Calculated properties

* Cm3CoAl3Ge2 in P-62m, No. 189: r²SCAN mean imaginary part of the interband dielectric function from 800 to 2500 nm 17
* ferroelectric orthorhombic hafnium oxide, F incorporated on the O sublattice adjacent to a vacant Hf site: HSE06 (remark: the host may rearrange around F_O–v_Hf(0); F_O–v_Hf can rearrange into a lower defect) charge-state transition level (0/-1) referenced to the VBM 1.72 eV, charge-state transition level (0/-1) under the CBM 4.37 eV
* V2O3F2 in P-1, No. 2: HSE06 calculated energy band gap 2.2 eV
* Cs2BaSnTe4 in I-42m, No. 121: r2SCAN+rVV10 ρ 5.04 g cm⁻³, energy above the lowest-energy combination of other phases 29 meV atom⁻¹, cohesion energy 3.32 eV/atom